{"compound": "wurtz-stannite Ag2CdSiS4", "method": "DFT (r2SCAN)", "switching barrier upper bound [meV/atom]": 231, "polar well depth upper bound [meV/atom]": 231, "ideal switching field upper bound [MV/cm]": 56.0, "non-polar reference's energy above the crystal [meV/atom]": 231}
{"compound": "tetragonal Rb2PaNpO6", "space_group": "P4/mmm", "method": "DFT (r2SCAN)", "nearest neighbours (Np–O) [Å]": 2.13, "nearest neighbours (Pa–O) [Å]": 2.17, "nearest neighbours (Rb–O) [Å]": 3.02}
{"compound": "ZrO2", "space_group": "P42/nmc", "system": "Mo on Zr's site", "method": "hybrid DFT (HSE06)", "emission width at 300 K (electron capture at charge +2) [eV]": 0.75}
{"compound": "W2NbB2", "space_group": "P4/mbm", "method": "SevenNet-0 (machine-learned potential)", "shear modulus (Hill average) [GPa]": 75.03, "Young's modulus (Hill average) [GPa]": 207.4, "elastic constant C11 [GPa]": 371.3, "elastic constant C12 [GPa]": 251.6, "elastic constant C13 [GPa]": 252.9, "elastic constant C33 [GPa]": 376.5}